K2GdAlTe4 (space group I-42m) by DFT-r2SCAN => maximum local moment m_max 7.05 μB, net magnetization 0.29 T, energetic preference for ferromagnetism over the lowest-lying alternative ordering 0.0 meV per magnetic atom
CuFe₃Sb₂O₈ (space group R3̄m, #166) by DFT-r2SCAN => maximum local moment m_max 3.89 μB, net magnetization 0.00 T, energetic preference for ferromagnetism over the lowest-lying alternative ordering -27.3 meV per magnetic atom